Computed values

## iron monogermanide (FeGe) in C2/m, #12
PBEsol+DMFT at 600 K with a fixed double counting results
magnetic-ion share of the DMFT DOS at the gap edge where that share is smaller (0 if gapless or if a wide band sets the gap): 0.00 %

## Co₃Pt in P2/c, #13, double counting: fixed, kelvin: 600
r²SCAN+DMFT at 600 K with a fixed double counting results
magnetic-ion share of the DMFT DOS at the gap edge where that share is smaller (0 if gapless or if a wide band sets the gap): 0.00 %

## Zr₄V₃CrAs₄ in P2₁/m, #11
PBEsol+DMFT at 600 K with a fixed double counting results
magnetic-ion share of the DMFT DOS at the gap edge where that share is smaller (0 if gapless or if a wide band sets the gap): 0.00 %

## HfTiCrC in P4mm, #99, double counting: fixed, bands: pbesol, kelvin: 600
PBEsol+DMFT at 600 K with a fixed double counting results
magnetic-ion share of the DMFT DOS at the gap edge where that share is smaller (0 if gapless or if a wide band sets the gap): 0.00 %

## Gd₃CuO₆ in P1̄, #2
r²SCAN+DMFT at 600 K results
magnetic-ion share of the DMFT DOS at the gap edge where that share is smaller (0 if gapless or if a wide band sets the gap): 0.00 %